{"formula": "Ca₆Ba", "sg": "R3̄", "xc": "r²SCAN", "computed band gap [eV]": 0.0}